{"compound": "ScCuBaTeS2", "space_group": "Cmcm", "method": "r2SCAN+rVV10 shifted to the HSE06 gap", "calculated offset of the absorption onset above the band gap [eV]": 1.17, "energy at which direct absorption first reaches 10 per micrometre [eV]": 2.55, "direct optical absorption coefficient α at λ = 589 nm [per μm]": 0.70, "photovoltaic efficiency limit of a 0.5 μm film from direct optical transitions [%]": 15.8}
{"compound": "TiInAg3Te4", "space_group": "P-43m", "method": "r2SCAN+rVV10", "E_hull [meV/atom]": 150, "cohesive energy of the solid [eV per atom]": 3.28, "D_calc [g/cm^3]": 5.68, "formation energy E_f calculated with spin–orbit coupling (SOC) [eV per atom]": -0.264}
{"compound": "PaIn2Br6", "space_group": "P21/c", "method": "r2SCAN+rVV10", "m*_DOS (electrons) [m_0]": 8.7, "effective conduction band density of states (300 K) [cm^-3]": 6.4e+20, "energy of the next same-spin conduction band above the lowest conduction band [eV]": 0.00, "energy of the opposite-spin conduction band minimum above the CBM [eV]": 0.43, "DOS effective mass m*_DOS (holes) [m_0]": 11, "effective density of states at the valence band edge at 300 K [cm^-3]": 8.8e+20}
{"compound": "YCa3", "space_group": "R-3m", "method": "DFT-r2SCAN", "ΔHf [eV per atom]": 0.1}
{"compound": "TbSeO3F", "space_group": "P21/m", "method": "DFT-r2SCAN", "mn* at 26° to the bc-plane normal [m_0]": 1.4, "me*[010] [m_0]": 1.5, "effective mass mn* for electrons 6° away from [10−1] [m_0]": 4.6}
{"compound": "(310) Al4RuCo3 surface", "space_group": "Im-3m", "system": "no spin", "method": "DFT-r2SCAN", "surface energy [J/m^2]": 3.0}
{"compound": "BaCu2SnS4", "space_group": "P3121", "system": "holes", "method": "HSE06 + SOC", "Seebeck coefficient S at T = 600 K and doping concentration 1e+18 cm⁻³ [uV/K]": 618, "Seebeck coefficient S at T = 600 K and doping concentration 1e+19 cm⁻³ [uV/K]": 421, "Seebeck coefficient S at T = 600 K and doping concentration 1e+20 cm⁻³ [uV/K]": 230, "Seebeck coefficient S at T = 600 K and doping concentration 1e+21 cm⁻³ [uV/K]": 89}
{"compound": "Rb5Au2OCl", "space_group": "Immm", "method": "r2SCAN+rVV10", "occupation n_4p per Rb atom": 6.0, "normalized first moment of the occupied Rb 4p projected density of states about the VBM [eV]": -11.90, "occupation n_5d per Au atom": 9.9, "normalized first moment of the occupied Au 5d projected density of states about the VBM [eV]": -3.36, "occupation n_2p per O atom": 5.4, "normalized first moment of the occupied O 2p projected density of states about the VBM [eV]": -0.78}
{"compound": "AgPd5Si", "space_group": "P4/mmm", "method": "DFT-r2SCAN", "DOS at EF [per eV per atom]": 0.34}
{"compound": "Mn6TiSi6", "space_group": "P6/mmm", "method": "DFT-r2SCAN", "ΔHf [eV per atom]": -0.4}
{"compound": "ZnBi2O5", "space_group": "Pbca", "method": "DFT-r2SCAN", "cell volume per atom [Å³/atom]": 14}
{"compound": "AlAcSrS4", "space_group": "P21/m", "method": "r2SCAN+rVV10", "electron band mass [m_0]": 0.65}
{"compound": "Ti4AuGaC2", "space_group": "P-6m2", "system": "Sn substituting for Ga, 1 in 4", "method": "r2SCAN-L", "density of electronic states g(E) within roughly 0.4 eV on either side of the Fermi level [states/eV per atom]": 0.572}
{"compound": "BeHgTe2", "space_group": "Pna21", "method": "r2SCAN+rVV10", "bulk modulus B0 [GPa]": 51}
{"compound": "RaSrSe2", "space_group": "R-3m", "method": "r2SCAN+rVV10 shifted to the HSE06 gap", "n(E ⊥ c) at 589 nm": 2.29, "real part of the refractive index for E ∥ c at 589 nm": 2.30}
{"compound": "InZr3N", "space_group": "Cmcm", "method": "r2SCAN, harmonic", "frequency of the lowest-lying optic mode at the Brillouin-zone centre (r²SCAN, imaginary taken as negative) [cm-1]": 94, "r2SCAN frequency of the highest-lying Γ phonon before the LO-TO correction [cm-1]": 517, "ω_min at cell-doubling q-points (r2SCAN, negative if imaginary) [cm-1]": 60, "largest imaginary phonon frequency (r2SCAN, given as negative, 0 if none) [cm-1]": 0, "highest phonon frequency calculated with r2SCAN [cm-1]": 517, "mean phonon wavenumber at the r²SCAN level [cm-1]": 221}